## BaRh₁₂B₆ (space group R3̄m)
PBEsol+DMFT at 600 K with a fixed double counting, paramagnetic results
DMFT spectral gap in the paramagnetic state: 0.0 eV
mass renormalisation factor within DMFT: 1.20
coefficient of the T-linear electronic heat capacity per formula unit in DMFT: 46.3 mJ/(mol K²)
DMFT instantaneous local magnetic moment: 1.285 μB
local magnetic moment at long times in dynamical mean-field theory: 0.14 μB